Computed values

compound & symmetry & method & E_f [eV/atom] & observed \\
\hline
Ba2HMnO4 & P2_1 & r2SCAN+rVV10 & -2.46 & - \\
Tl2MgS2 & P-3m1 & r2SCAN+rVV10 & -0.90 & - \\
AgTeO3 & P21/m & DFT-r2SCAN & -0.80 & - \\
Li2P2Rh & Cmce & DFT-r2SCAN & -0.83 & - \\
Ga3Hf3Ti2 & P6_3/mcm & DFT-r2SCAN & -0.56 & - \\
KLi(ClO4)2 & P-3 & DFT-HSE06 & -0.59 & - \\
anatase (O2Ti) & - & DFT-PBEsol & -3.16 & formation enthalpy -939.7 kJ/mol (anatase, 298 K) \\
CsF2La3O4 & P-3m1 & DFT-HSE06 & -3.45 & - \\
Al2CuIr & P4/mmm & DFT-PBEsol & -0.57 & - \\
SrZn2Sb2 & P-3m1 & r2SCAN+rVV10 & -0.59 & - \\
YAsTe4 & P4mm & r2SCAN+D4 & -0.63 & - \\
AgBr4Sb & P2/c & r2SCAN+rVV10 & -0.56 & - \\